Simulation summary

BaMgSbF (P4/nmm) / r2SCAN+rVV10 / bulk modulus B0: 44 GPa
CaCu5Si2 (Immm) / r2SCAN meta-GGA / bulk modulus B0: 103 GPa
K2PdSe2 (Immm) / r2SCAN+rVV10 / bulk modulus B0: 34 GPa
CaPd3O4 (Pm-3n) / r2SCAN meta-GGA / bulk modulus B0: 184 GPa
CoGa2Se4 (I-4) / r2SCAN meta-GGA / bulk modulus B0: 44 GPa
TlZrF5 (P21/c) / r2SCAN meta-GGA / bulk modulus B0: 50 GPa
TiNbCu2Si4 (P4mm) / DFT (PBEsol) / bulk modulus B0: 162 GPa
Y2SiTe (R-3m) / r2SCAN meta-GGA / bulk modulus B0: 64 GPa
Mn3Se2S4 (Pbca) / r2SCAN meta-GGA / bulk modulus B0: 62 GPa
ordered Mo0.5W0.5GeSi (C2/m) / PET-MAD-S 1.6 (machine-learned potential) / bulk modulus B0: 185 GPa
Ti4ZnGe7 (I-4m2) / r2SCAN meta-GGA / bulk modulus B0: 119 GPa
KO2 (P2_1/c) / r2SCAN meta-GGA / bulk modulus B0: 27 GPa
Ge3SiC (Cm) / SevenNet-l3i5 (machine-learned potential) / bulk modulus B0: 93 GPa
ScPdAs (Pnma) / r2SCAN meta-GGA / bulk modulus B0: 131 GPa
PrMn4Al8 (I4/mmm) / r2SCAN meta-GGA / bulk modulus B0: 91 GPa
Na2AsInTe4 (P2/m) / MACE-MPA-0 (machine-learned potential) / bulk modulus B0: 27 GPa
Ba6Au3Sb (Amm2) / r2SCAN meta-GGA / bulk modulus B0: 24 GPa
CoPdSi (P4/nmm) / SevenNet-0 (machine-learned potential) / bulk modulus B0: 183 GPa
Hf3PtS7Se (P3m1) / MACE-MPA-0+D3(BJ) (machine-learned potential) / bulk modulus B0: 41 GPa
Zn3MoO6 (P31m) / r2SCAN meta-GGA / bulk modulus B0: 48 GPa
La2Ti2O7 (C2/m) / r2SCAN meta-GGA / bulk modulus B0: 93 GPa
PbZrO3 (Pbam) / r2SCAN meta-GGA / bulk modulus B0: 125 GPa; vs measured: bulk modulus 102 GPa
MgMo2Rh3 (P4/mmm) / r2SCAN meta-GGA / bulk modulus B0: 206 GPa
Cs2W3O9(TeO3) (P6_3) / r2SCAN, Reuss's bound, as under hydrostatic pressure / bulk modulus B0: 46 GPa
BaTa2O6 (P-31m) / r2SCAN meta-GGA / bulk modulus B0: 97 GPa
YSc2S3 (P-3m1) / r2SCAN meta-GGA / bulk modulus B0: 104 GPa
TaOs4Al3 (Pmma) / r2SCAN meta-GGA / bulk modulus B0: 263 GPa
Mn7(PO4)6 (P-1) / r2SCAN+U / bulk modulus B0: 75 GPa
Al(C4O4)(OH)·3H2O (P-1) / r2SCAN+rVV10 / bulk modulus B0: 32 GPa
MnIn2SnO6 (R3) / r2SCAN+U / bulk modulus B0: 167 GPa
Ti5GaSn2 (I4/mcm) / r2SCAN meta-GGA / bulk modulus B0: 114 GPa
Y12Ni6Ge (Im-3) / r2SCAN meta-GGA / bulk modulus B0: 60 GPa